Simulation summary

Compound  Symmetry  Method  Result
TaInSeCl4  C2  SevenNet-l3i5 (machine-learned potential)  conventional cell volume (Z = 2) 463.0 Å³
Mn2NiN3  Immm  r2SCAN  conventional cell volume (12 atoms) 106.3 Å³